Computed values

Q: What does r²SCAN give for MgVO(AsO₄) (P2₁2₁2₁)?
A: The compression modulus is 64 GPa.

Q: What does r²SCAN give for Rh₄Ir₅ (Immm)?
A: The reflectivity (450 nm) is 77 %, the reflectivity (550 nm) is 78 %, the reflectivity (633 nm) is 78 % and the reflectivity (650 nm) is 78 %.